Na$_{8}$CeO$_{6}$ in R-3 by DFT (r2SCAN) → energy above the ground-state hull 6 meV atom⁻¹, cohesive energy 3.85 eV atom⁻¹, ρ$_{calc}$ 3.41 g/cm³
Ba$_{5}$InSe$_{6}$ in C2/m by r2SCAN+rVV10 → energy above the ground-state hull 99 meV atom⁻¹, cohesive energy 4.51 eV atom⁻¹, ρ$_{calc}$ 5.12 g/cm³
PtSe2Br2 in C2/m by r2SCAN+rVV10 → energy above the ground-state hull 0.0 meV atom⁻¹, cohesive energy 3.28 eV atom⁻¹, ρ$_{calc}$ 6.90 g/cm³, ΔH$_{f}$ (incl. SOC) -0.372 eV atom⁻¹
Fr$_{2}$AgAlCl$_{6}$ in Fm-3m by r2SCAN+rVV10 → energy above the ground-state hull 12 meV atom⁻¹, ρ$_{calc}$ 4.94 g/cm³, ΔH$_{f}$ (incl. SOC) -1.855 eV atom⁻¹